Computed values

Q: What does Boltzmann equation in PET-OMat, on a structure that the potential relaxed and DFT didn't give for rhombohedral Gd3ScO6 (R-3) (temperature: 300)?
A: The average phonon linewidth-to-frequency ratio at room temperature from the Boltzmann transport equation with a machine-learned interatomic potential is 2.12 %, the MLIP-BTE fraction of phonon thermal conductivity arising from intermode tunneling at room temperature is 5.75 %, the relative contribution of four-phonon processes to the scattering of heat-carrying modes at room temperature, from the Boltzmann transport equation with a machine-learned potential is 2.7 % and the MLIP-BTE mean free path Λ50 at 50% thermal conductivity accumulation at room temperature is 82.3 nm.

Task: estimate the Boltzmann equation in PET-MAD, on a structure that the potential relaxed and DFT didn't result for cubic rubidium auride (RbAu) (Fm-3m) (temperature: 300).
Answer: average phonon linewidth-to-frequency ratio at room temperature from the Boltzmann transport equation with a machine-learned interatomic potential 5.03 %